Calculated properties

Task: estimate the r2SCAN + SOC result for holes in Ba2Bi2S5 in C2/m (remark: The undoped crystal's own electrons and holes change the coefficient by 10 μV/K or more up to 10¹⁸ per cm³ at 900 K, and the second set's often at heavier doping and lower temperature too. Those values hang on the gap, and on giving electrons and holes the same relaxation time. r2SCAN usually makes a gap too narrow. HSE06 gives these bands a gap of 1.28 eV).
Answer: peak τ-scaled power factor σS²/τ at 300 K under the constraint abs(S) ≥ 100 μV K⁻¹ 14 ×10¹⁰ W/(m K² s)

Task: estimate the HSE06 + SOC result for CB electrons in Bi2Se2S in #71.
Answer: peak τ-scaled power factor σS²/τ at 300 K under the constraint abs(S) ≥ 100 μV K⁻¹ 3.6 ×10¹⁰ W/(m K² s) and peak τ-scaled power factor σS²/τ at 600 K under the constraint abs(S) ≥ 100 μV K⁻¹ 39 ×10¹⁰ W/(m K² s)

Q: What does r2SCAN + SOC give for holes in mercuric bromide (HgBr2) in #164?
A: The peak relaxation-time-normalized power factor at 300 K is 37 ×10¹⁰ W/(m K² s), the peak relaxation-time-normalized power factor at 600 K is 70 ×10¹⁰ W/(m K² s) and the peak relaxation-time-normalized power factor at 900 K is 85 ×10¹⁰ W/(m K² s).

Q: What does r2SCAN + SOC give for holes in C5A3 (pentacalcium trialuminate) (remark: The holes are so heavy that they may hop rather than move in bands, which the calculation assumes)?
A: The peak relaxation-time-normalized power factor at 300 K is 3.9 ×10¹⁰ W/(m K² s), the peak relaxation-time-normalized power factor at 600 K is 4.8 ×10¹⁰ W/(m K² s) and the peak relaxation-time-normalized power factor at 900 K is 4.8 ×10¹⁰ W/(m K² s).

Task: estimate the r2SCAN + SOC result for CB electrons in Bi4GeSe7 in #164 (remark: The undoped crystal's own electrons and holes change the coefficient by 10 μV/K or more up to 10¹⁸ per cm³ at 300 K, up to 10¹⁹ at 600 K and up to 10¹⁹ at 900 K, and the second set's often at heavier doping and lower temperature too. Those values hang on the gap, and on giving electrons and holes the same relaxation time. r2SCAN usually makes a gap too narrow. HSE06 gives these bands a gap of 0.23 eV).
Answer: peak τ-scaled power factor σS²/τ at 600 K under the constraint abs(S) ≥ 100 μV K⁻¹ 4.4 ×10¹⁰ W/(m K² s) and peak τ-scaled power factor σS²/τ at 900 K under the constraint abs(S) ≥ 100 μV K⁻¹ 9.4 ×10¹⁰ W/(m K² s)

Task: estimate the r2SCAN + SOC result for CB electrons in La3YO6 in #206.
Answer: peak relaxation-time-normalized power factor at 300 K 3.2 ×10¹⁰ W/(m K² s), peak relaxation-time-normalized power factor at 600 K 8.5 ×10¹⁰ W/(m K² s) and peak relaxation-time-normalized power factor at 900 K 15 ×10¹⁰ W/(m K² s)

Q: What does r2SCAN + SOC give for holes in PbSb2O6 in P-31m?
A: The peak relaxation-time-normalized power factor at 300 K is 7.1 ×10¹⁰ W/(m K² s), the peak relaxation-time-normalized power factor at 600 K is 26 ×10¹⁰ W/(m K² s) and the peak relaxation-time-normalized power factor at 900 K is 49 ×10¹⁰ W/(m K² s).

Task: estimate the r2SCAN + SOC result for holes in BaSr5Te6 in #12.
Answer: peak relaxation-time-normalized power factor at 300 K 5.6 ×10¹⁰ W/(m K² s), peak relaxation-time-normalized power factor at 600 K 15 ×10¹⁰ W/(m K² s) and peak relaxation-time-normalized power factor at 900 K 26 ×10¹⁰ W/(m K² s)

Task: estimate the HSE06 + SOC result for CB electrons in Ba2Sr(PO4)2 in #166.
Answer: peak relaxation-time-normalized power factor at 300 K 13 ×10¹⁰ W/(m K² s), peak relaxation-time-normalized power factor at 600 K 31 ×10¹⁰ W/(m K² s) and peak relaxation-time-normalized power factor at 900 K 52 ×10¹⁰ W/(m K² s)

Q: What does r2SCAN + SOC give for holes in YBi2InO6 in P21/c?
A: The peak relaxation-time-normalized power factor at 300 K is 18 ×10¹⁰ W/(m K² s).

Task: estimate the r2SCAN + SOC result for electrons in InGa3As4 in P-43m (remark: The undoped crystal's own electrons and holes change the coefficient by 10 μV/K or more up to 10¹⁸ per cm³ at 900 K, and the second set's often at heavier doping and lower temperature too. Those values hang on the gap, and on giving electrons and holes the same relaxation time. r2SCAN usually makes a gap too narrow. HSE06 gives these bands a gap of 0.89 eV).
Answer: peak τ-scaled power factor σS²/τ at 300 K under the constraint abs(S) ≥ 100 μV K⁻¹ 0.76 ×10¹⁰ W/(m K² s) and peak τ-scaled power factor σS²/τ at 600 K under the constraint abs(S) ≥ 100 μV K⁻¹ 2.1 ×10¹⁰ W/(m K² s)

Task: estimate the r2SCAN + SOC result for CB electrons in CaGaTaO5 in #15.
Answer: peak relaxation-time-normalized power factor at 300 K 7.7 ×10¹⁰ W/(m K² s), peak relaxation-time-normalized power factor at 600 K 23 ×10¹⁰ W/(m K² s) and peak relaxation-time-normalized power factor at 900 K 39 ×10¹⁰ W/(m K² s)

Task: estimate the HSE06 + SOC result for holes in Ca4Sb2S in #122.
Answer: peak τ-scaled power factor σS²/τ at 300 K under the constraint abs(S) ≥ 100 μV K⁻¹ 2.6 ×10¹⁰ W/(m K² s)

Q: What does r2SCAN + SOC give for CB electrons in BaCa2PdO5 in #71 (remark: The undoped crystal's own electrons and holes change the coefficient by 10 μV/K or more up to 10²⁰ per cm³ at 300 K, up to 10²⁰ at 600 K and up to 10²⁰ at 900 K, and the second set's often at heavier doping and lower temperature too. Those values hang on the overlap, and on giving electrons and holes the same relaxation time. r2SCAN can close a real gap. HSE06 gives these bands a gap of 1.29 eV)?
A: The peak τ-scaled power factor σS²/τ at 300 K under the constraint abs(S) ≥ 100 μV K⁻¹ is 29 ×10¹⁰ W/(m K² s).

Q: What does HSE06 give for holes in DyCu4In in #216?
A: The peak relaxation-time-normalized power factor at 300 K is 43 ×10¹⁰ W/(m K² s), the peak relaxation-time-normalized power factor at 600 K is 130 ×10¹⁰ W/(m K² s) and the peak relaxation-time-normalized power factor at 900 K is 190 ×10¹⁰ W/(m K² s).

Task: estimate the r2SCAN + SOC result for CB electrons in double perovskite Sr2NdTaO6.
Answer: peak relaxation-time-normalized power factor at 300 K 17 ×10¹⁰ W/(m K² s), peak relaxation-time-normalized power factor at 600 K 41 ×10¹⁰ W/(m K² s) and peak relaxation-time-normalized power factor at 900 K 62 ×10¹⁰ W/(m K² s)

Q: What does HSE06 + SOC give for holes in CaLa4Cu6S10 in P-1?
A: The peak relaxation-time-normalized power factor at 300 K is 6.1 ×10¹⁰ W/(m K² s), the peak relaxation-time-normalized power factor at 600 K is 16 ×10¹⁰ W/(m K² s) and the peak relaxation-time-normalized power factor at 900 K is 24 ×10¹⁰ W/(m K² s).

Q: What does HSE06 + SOC give for holes in Sr2GaTaO6 in I4/m?
A: The peak relaxation-time-normalized power factor at 300 K is 29 ×10¹⁰ W/(m K² s), the peak relaxation-time-normalized power factor at 600 K is 59 ×10¹⁰ W/(m K² s) and the peak relaxation-time-normalized power factor at 900 K is 76 ×10¹⁰ W/(m K² s).

Q: What does HSE06 + SOC give for holes in MgZrN2 in #166?
A: The peak relaxation-time-normalized power factor at 300 K is 20 ×10¹⁰ W/(m K² s), the peak relaxation-time-normalized power factor at 600 K is 48 ×10¹⁰ W/(m K² s) and the peak relaxation-time-normalized power factor at 900 K is 83 ×10¹⁰ W/(m K² s).

Task: estimate the HSE06 + SOC result for holes in KMgP in #129.
Answer: peak relaxation-time-normalized power factor at 300 K 24 ×10¹⁰ W/(m K² s), peak relaxation-time-normalized power factor at 600 K 51 ×10¹⁰ W/(m K² s) and peak relaxation-time-normalized power factor at 900 K 74 ×10¹⁰ W/(m K² s)

Task: estimate the HSE06 + SOC result for holes in cubic spinel zinc gallate.
Answer: peak relaxation-time-normalized power factor at 300 K 55 ×10¹⁰ W/(m K² s), peak relaxation-time-normalized power factor at 600 K 70 ×10¹⁰ W/(m K² s) and peak relaxation-time-normalized power factor at 900 K 79 ×10¹⁰ W/(m K² s)

Q: What does r2SCAN + SOC give for CB electrons in Bi2P4O13 in #15?
A: The peak relaxation-time-normalized power factor at 300 K is 9.7 ×10¹⁰ W/(m K² s), the peak relaxation-time-normalized power factor at 600 K is 11 ×10¹⁰ W/(m K² s) and the peak relaxation-time-normalized power factor at 900 K is 13 ×10¹⁰ W/(m K² s).

Task: estimate the HSE06 + SOC result for holes in HfGeTe in #129.
Answer: peak relaxation-time-normalized power factor at 900 K 1.7 ×10¹⁰ W/(m K² s)

Q: What does HSE06 + SOC give for holes in tin monosulfide (SnS) in #2?
A: The peak relaxation-time-normalized power factor at 300 K is 6.5 ×10¹⁰ W/(m K² s), the peak relaxation-time-normalized power factor at 600 K is 20 ×10¹⁰ W/(m K² s) and the peak relaxation-time-normalized power factor at 900 K is 33 ×10¹⁰ W/(m K² s).